| Crystal | Space group | Case | Method | Mean phonon Γ/ω (r2SCAN, 300 K) [%] | r2SCAN BTE coherent share of κ_lat at 300 K [%] |
|---|---|---|---|---|---|
| CuGeAsTe | Pca21 | temperature: 300 | Boltzmann equation in r2SCAN | 1.0 | 2.00 |